First-principles data

Calculations on Mn3Pt7 (C2/m) with r2SCAN yield a magnetic moment per formula unit of 0.00 μB.